First-principles data

Q: What does HSE06 give for Be4Zn2S3Se3 in P3m1?
A: The effective mass of electrons is 0.43 m₀.

Q: What does r²SCAN give for SrZr(AsO4)2 in C2/m?
A: The elastic stiffness constant C44 is 54.4 GPa, the elastic stiffness constant C55 is 37.3 GPa, the elastic stiffness constant C66 is 29.5 GPa, the elastic stiffness constant C15 is -18.9 GPa, the elastic stiffness constant C25 is -19.2 GPa and the elastic stiffness constant C35 is -10.0 GPa.

Q: What does r²SCAN+U give for Y2ZnMnO6 in P21/c?
A: The one-dimensional rms displacement of Y atoms at 298 K is 0.067 angstrom, the one-dimensional rms displacement of Zn atoms at 298 K is 0.072 angstrom, the one-dimensional rms displacement of Mn atoms at 298 K is 0.055 angstrom and the one-dimensional rms displacement of O atoms at 298 K is 0.075 angstrom.

Task: estimate the HISS result for the neutral point defect Mg_{i} in Mg3La3Ir2Au in P31m (27-atom supercell).
Answer: near-Fermi-level density of states (DOS, window half-width ≈ 0.4 eV) 0.503 states/eV per atom

Task: estimate the GGA-PBEsol result for Sr2LuBiO6 in C2/m.
Answer: static dielectric constant κ 26.1

As measured, UB12 (Fm-3m) has a formation enthalpy of -433.2 kJ/mol (298 K).
Task: estimate the r²SCAN+D3(BJ) result for UB12 in Fm-3m.
Answer: formation energy -0.28 eV atom⁻¹

Task: estimate the r²SCAN+U result for RbCoSbF6 in P3.
Answer: hole effective mass in the ab plane 3.1 m₀

Task: estimate the r²SCAN result for the (0 2 1) surface plane of Hf3Pt3GaSn2 in Imm2.
Answer: specific surface energy 1.85 J m⁻²

Q: What does r²SCAN+rVV10 give for C10H6CrO5 in P-1?
A: The electric field gradient (EFG) V_zz at chromium nuclei is 2.60 ×10²¹ V/m², the EFG asymmetry parameter η at the Cr site is 0.36, the Cr quadrupolar coupling constant C_Q (absolute value) is 9.42 MHz and the highest pure quadrupole resonance frequency of chromium is 4.81 MHz.

Task: estimate the LDA result for Hf2SnS4Se2 in Cm.
Answer: cell volume per atom 22.4 A^3/atom

Task: estimate the r²SCAN+rVV10 result for CaMgTe2 in R-3m.
Answer: one-dimensional rms displacement of Ca atoms at 0 K 0.055 angstrom, one-dimensional rms displacement of Mg atoms at 0 K 0.068 angstrom and one-dimensional rms displacement of Te atoms at 0 K 0.040 angstrom

Q: What does r²SCAN+SOC give for AgSnO(PO4) in C2/c?
A: The valence-band spin-splitting energy is 0.00 meV, the VB spin-splitting coefficient α is 0.00 eV Å, the conduction-electron spin splitting is 0.00 meV and the spin-splitting parameter α of the conduction band is 0.00 eV Å.

Q: What does r²SCAN+rVV10 give for Tl3Pb2NpTe6 in C2/m?
A: The Tl 6s electron count per atom (filled states) is 1.9, the mean energy of the filled thallium 6s states measured from the Fermi level is -4.62 eV, the Tl 6p electron count per atom (filled states) is 1.2, the Pb 6s electron count per atom (filled states) is 1.9, the mean energy of the filled lead 6s states measured from the Fermi level is -7.25 eV and the Pb 6p electron count per atom (filled states) is 1.8.

Q: What does r²SCAN give for nickel monosilicide (NiSi) in P6/mmm (remark: the magnetic order is undecided)?
A: The largest local moment is 0.09 Bohr magnetons, the spontaneous magnetization is 0.06 T and the absolute DOS spin polarization at E_F is 11 %.

Q: What does r²SCAN+rVV10 give for HfMoCo2Si2 in Pmn21?
A: The formation energy is -0.64 eV atom⁻¹.

Task: estimate the r²SCAN+rVV10 result for LaScTe2 in R-3m.
Answer: ρλ along the worst axis 15.5 ×10⁻¹⁶ Ω m²